Simulation summary

DFT-r2SCAN predicts that PdCu2Sn4 (R-3m) has a formation energy of -0.10 eV/atom.

As measured, Zn(OH)2 (P212121) has a formation enthalpy of -153.74 kcal/mol (ε, 298.15 K). DFT-r2SCAN gives Zn(OH)2 (zinc hydroxide) (P212121) a formation energy of -1.28 eV/atom.

r2SCAN+rVV10 predicts that HfGeSe3 (Pnma) has a formation energy of -1.01 eV/atom.

DFT-r2SCAN gives W2MnFe5B2 (P4/mbm) a formation energy of -0.04 eV/atom.

r2SCAN+rVV10 predicts that Zn2VO4 (P4122) has a formation energy of -2.09 eV/atom.

DFT-r2SCAN predicts that BaNi5As2 (Immm) has a formation energy of -0.29 eV/atom.

DFT-r2SCAN predicts that MnCuSb (copper manganese antimonide) (F-43m) has a formation energy of -0.13 eV/atom.

DFT-r2SCAN gives CaCu5 (P6/mmm) a formation energy of -0.12 eV/atom.

DFT-r2SCAN gives Fe7Si2 (P-3m1) a formation energy of -0.20 eV/atom.

MACE-MPA-0 (machine-learned potential) gives CoZnSb (F-43m) a formation energy of -0.06 eV/atom.

DFT-r2SCAN predicts that Rb3BrI2 (P-3m1) has a formation energy of -1.92 eV/atom.

r2SCAN+rVV10 predicts that Pb2CdTeO6 (P21/c) has a formation energy of -1.33 eV/atom.

DFT-HSE06 predicts that VRh3Ga2 (P4/mmm) (remark: doubtful: it includes the strain energy of another functional's geometry) has a formation energy of -0.77 eV/atom.

DFT-r2SCAN gives ScMoC2 (R-3m) a formation energy of -0.44 eV/atom.

vdW-DF-cx predicts that Nb5B2P (I4/mcm) (remark: doubtful: it includes the strain energy of another functional's geometry) has a formation energy of -0.81 eV/atom.

r2SCAN+rVV10 gives GaS2 (P-4m2) a formation energy of -0.41 eV/atom.

r2SCAN+rVV10 predicts that AgSb2Te3Cl (P21/m) has a formation energy of -0.28 eV/atom.

r2SCAN+rVV10 predicts that KTlSnTe2 (C2/m) has a formation energy of -0.53 eV/atom.

DFT-r2SCAN gives CuNb3O8 (Ibam) a formation energy of -2.56 eV/atom.

DFT-r2SCAN predicts that YNi2Sn3 (I4/mmm) has a formation energy of -0.44 eV/atom.

DFT (LDA) gives Ti2Rh2Co2ZnAl (Fmm2) (remark: doubtful: it includes the strain energy of another functional's geometry) a formation energy of -0.65 eV/atom.

DFT-r2SCAN predicts that Ca4RhIr (C2/c) has a formation energy of -0.34 eV/atom.

SevenNet-0 (machine-learned potential) predicts that Ge3SeTe2 (I4/mmm) has a formation energy of -0.13 eV/atom.

r2SCAN+rVV10 gives C8H14ClGaN6S2 (P-1) a formation energy of -0.15 eV/atom.